Calculated properties

formula	space group	method	result
rhombohedral strontium nitride hydride	#166	GGA-PBE	unit cell volume (hexagonal axes) 241.4 Å³; number of atoms in the cell 12; volume per atom 20.12 Å³
A-type Lu2O3	P-3m1	MACE-MPA-0 (machine-learned potential)	unit cell volume 63.48 Å³; number of atoms in the cell 5
trigonal NbP₂Ti	#164	PBEsol+SOC	volume of the conventional unit cell 61.63 Å³; number of formula units Z 1
Ti2MoTe4	P21/m	r²SCAN	unit cell volume (Z = 2) 347.3 Å³
hexagonal FeGa₆Ge₂	#189	MACE-MPA-0 (machine-learned potential)	cell volume V 153.8 Å³; number of atoms in the cell 9
cubic PoSn	#216	r2SCAN+SOC	unit cell volume 390.4 Å³; number of formula units Z 4
tetragonal americium oxychloride	#129	GGA-PBEsol	unit-cell volume (6 atoms) 104.0 Å³
orthorhombic Ga₄Mg₄Sr₃	#71	r²SCAN	unit cell volume (22 atoms) 567.4 Å³